At the r2SCAN+rVV10 level, the chalcopyrite CdSiSb2(103) surface shows a γ_surf of 0.66 J/m^2.

At the r2SCAN meta-GGA level, the BiGa2OF7(100) surface [Imm2] shows a γ_surf of 0.41 J/m^2.

According to r2SCAN meta-GGA, the wurtzite CuH(21-30) surface (CuH-terminated, with CuH beneath) has a γ_surf of 0.52 J/m^2.

According to r2SCAN meta-GGA, the intermetallic Mn4Al11(1-20) surface [P-1] has a γ_surf of 1.52 J/m^2.